Calculated properties

We ran DFT (r2SCAN) on monoclinic LiBaMg<sub>3</sub> [C2] and found that its unit cell volume (30 atoms) is 897.6 Å³ and its volume per atom is 29.92 Å³.
When Ru2PdNiSi8 [P2/m] is calculated with DFT (r2SCAN), the volume of the conventional unit cell (12 atoms) is 175.8 Å³ and the volume per atom is 14.65 Å³.
When cubic Be<sub>4</sub>Te<sub>3</sub>O [P-43m] is calculated with DFT-PBEsol, the volume of the unit cell (8 atoms) is 138.1 Å³ and the volume per atom is 17.27 Å³.
We ran DFT-PBEsol on Y3O [R-3c] and found that its volume of the conventional unit cell (hexagonal axes, Z = 6) is 536.5 Å³.
We ran PET-OMat-S (machine-learned potential) on trigonal GaAlNAs [P3m1] and found that its unit-cell volume is 68.23 Å³, its number of formula units Z is 1 and its volume per atom is 17.06 Å³.
We ran DFT (r2SCAN) on tetragonal Y<sub>2</sub>LiSn [P4/mmm] and found that its conventional cell volume (Z = 1) is 102.9 Å³.
When rhombohedral Zr<sub>2</sub>IrAl<sub>3</sub> [R-3m] is calculated with DFT (r2SCAN), the unit cell volume (hexagonal axes, Z = 3) is 306.2 Å³.
We ran DFT (r2SCAN) on Ba2Au3In2 [C2/m] and found that its cell volume V is 862.1 Å³ and its number of atoms in the cell is 28.